Calculated properties

| Compound | Symmetry | Case | Functional | Donor depth below E_c [eV] | E_A − E_V [eV] | Distance of the deepest charge transition level from the closer band edge [eV] |
|---|---|---|---|---|---|---|
| monoclinic ordered Al₂Te₁.₅S₁.₅ | Cm | sulfur-site phosphorus | r2SCAN+rVV10, against HSE06's band edges | 3.14 | 0.84 | 0.84 |